DFT results

Compound & Symmetry & System & Method & Result \\
\hline
rhombohedral SrSn$_{4}$(PO$_{4}$)$_{6}$ & No. 148 & 119Sn Mössbauer spectrum & r2SCAN & site-averaged isomer shift δ$_{IS}$ (CaSnO$_{3}$ or SnO$_{2}$ reference) -0.28 mm/s \\
YScO3 & Pnma & - & r2SCAN & maximum phonon frequency 705 cm-1; highest zone-center longitudinal optical phonon frequency 705 cm-1; average phonon frequency 340 cm-1; Θ$_{D}$ from the first moment of the phonon DOS 651 K; widest phononic band gap 28 cm-1; phonon zero-point energy E$_{ZP}$ 63.1 meV atom⁻¹ \\
tetragonal ScTi$_{2}$Ta & No. 123 & - & r2SCAN & EFG tensor eigenvalue V$_{zz}$ for Sc -2.49 ×10²¹ V/m²; EFG asymmetry (Sc) 0.00; Sc quadrupolar coupling constant C$_{Q}$ (absolute value) 13.2 MHz; highest-frequency Sc NQR line 2.84 MHz; EFG tensor eigenvalue V$_{zz}$ for Ti 1.91 ×10²¹ V/m²; EFG asymmetry (Ti) 0.00 \\
orthorhombic Y$_{3}$Ni$_{2}$Sn$_{2}$ & No. 71 & - & r2SCAN & Y 4d PDOS at E$_{F}$ (states/eV/Y atom) 0.44; Ni 3d PDOS at E$_{F}$ (states/eV/Ni atom) 0.34; Sn 5s PDOS at E$_{F}$ (states/eV/Sn atom) 0.011; Sn 5p PDOS at E$_{F}$ (states/eV/Sn atom) 0.40 \\